Computed values

| Formula | Symmetry | Functional | Result |
|---|---|---|---|
| rhombohedral Y₂N | #166 | r²SCAN+rVV10, harmonic | top of the phonon spectrum by r2SCAN 402 cm⁻¹; vibrational entropy at 298 K by r2SCAN 82.5 J/(mol K); frequency of the most imaginary phonon by r2SCAN with dispersion forces (negative, or 0 if there is none) 0 cm⁻¹ |
| Ag4CuNiAl2Te8 | C2 | PBEsol+DMFT | electronic heat capacity coefficient γ 32.27 mJ/(mol K²) |
| tetragonal La₃Ge₆N₁₁ | #100 | DFT-r2SCAN | vibrational entropy (50 K) 28 J/(mol K); vibrational entropy (100 K) 104 J/(mol K); vibrational entropy (200 K) 258 J/(mol K); vibrational entropy (298 K) 388 J/(mol K); vibrational entropy (600 K) 676 J/(mol K); vibrational entropy (1000 K) 916 J/(mol K) |
| monoclinic Sc₅AsSe₅ | #12 | DFT-r2SCAN | energy above hull 0.0 meV/atom; cohesive energy 5.14 eV/atom; states at Fermi level 0.34 per eV per atom; unenhanced Sommerfeld coefficient 8.8 mJ/(mol K²); density 4.78 g/cm³ |